With optB88-vdW, we obtain for TiTaRu4Al2 [#123] a formation energy from the elements of -0.76 eV per atom. With r²SCAN+rVV10, we obtain for Li3Mg5PbBi3 [#160] a formation energy from the elements of -0.43 eV per atom.